First-principles data

Cu₃S₂F₂ in P2₁/c, No. 14; r2SCAN meta-GGA; K_0 56 GPa
skippenite (Bi₂TeSe₂), point defect Sn(Bi); r2SCAN+rVV10 with HSE06 band edges (remark: further charges may be stable); emission FWHM at 300 K for electron capture in charge state 0 0.26 eV